1. Sr4Ta2O9 (P63/m, no. 176), substitutional titanium impurity at the tantalum site, at the allowed chemical potentials that minimize its formation energy: r2SCAN with HSE06 band edges formation energy (charge +1, Fermi level at VBM) 0.29 eV, formation energy (charge 0, Fermi level at VBM) 1.72 eV, formation energy (charge -1, Fermi level at VBM) 2.91 eV, formation energy (charge -2, Fermi level at VBM) 8.21 eV